When reidite-type hafnium orthosilicate is calculated with LDA, the cell volume V is 226.1 Å³ and the number of atoms in the cell is 24.
We ran r2SCAN on orthorhombic NaSb (space group Pnma) and found that its cell volume V is 233.4 Å³, its number of formula units Z is 4 and its volume per atom is 29.17 Å³.
We ran LDA on hexagonal GaV2Ge (space group P63/mmc) and found that its cell volume V is 118.9 Å³ and its number of formula units Z is 2.
When tetragonal K2PdCl4 (potassium palladium(II) chloride) (space group P4/mmm) is calculated with r2SCAN, the cell volume V is 204.5 Å³, the number of formula units Z is 1 and the volume per atom is 29.22 Å³.